Simulation summary

Q: What does GGA-PBEsol give for tetragonal WRh2 [I4/mmm]?
A: The unit-cell volume is 85.43 Å³, the number of formula units Z is 2 and the volume per atom is 14.24 Å³.

Task: estimate the DFT-LDA result for orthorhombic HfO3 [Cmcm].
Answer: unit cell volume 180.9 Å³, number of formula units Z 4 and volume per atom 11.30 Å³